Computed values

When CsAuF6 (R-3m) (-1% biaxial strain in the (0001) plane) is calculated with HSE06 hybrid DFT, the wavenumber of the lowest-lying optical phonon at the Brillouin zone centre (negative if imaginary) is -26.29 cm⁻¹.
We ran PET-OMat-S (machine-learned potential) on YLaRbKTe₄ (P2/m) (+1.6% (001) biaxial strain, out-of-plane dimension fixed) and found that its wavenumber of the lowest-lying optical phonon at the Brillouin zone centre (negative if imaginary) is 44.59 cm⁻¹.
When SnRbP (R3m) is calculated with MACE-MPA-0 (machine-learned potential), the wavenumber of the lowest-lying optical phonon at the Brillouin zone centre (negative if imaginary) is 64.62 cm⁻¹.
We ran rev-vdW-DF2 on As₂Se₃ (P3̄m1) (+2.4% (0001) biaxial strain, out-of-plane dimension fixed) and found that its wavenumber of the lowest-lying optical phonon at the Brillouin zone centre (negative if imaginary) is 34.53 cm⁻¹.
We ran r2SCAN meta-GGA on TlKH₂I₄ (I422) and found that its wavenumber of the lowest-lying optical phonon at the Brillouin zone centre (negative if imaginary) is 23.31 cm⁻¹, its orientationally averaged electronic relative permittivity εr,∞ is 4.170, its orientationally averaged refractive index in the long-wavelength limit is 2.042 and its birefringence (ne − no) is -0.267.
When SnCd₃Se₄ (I4̄2m) (+1% uniaxial deformation along [100]) is calculated with r2SCAN meta-GGA, the wavenumber of the lowest-lying optical phonon at the Brillouin zone centre (negative if imaginary) is 32.65 cm⁻¹.
We ran r2SCAN+D3(BJ) on Si₂HCl₅ (P2₁/c) and found that its wavenumber of the lowest-lying optical phonon at the Brillouin zone centre (negative if imaginary) is 19.91 cm⁻¹.
We ran HSE06 hybrid DFT on AlInS₂ (I4/mcm) and found that its wavenumber of the lowest-lying optical phonon at the Brillouin zone centre (negative if imaginary) is 44.55 cm⁻¹.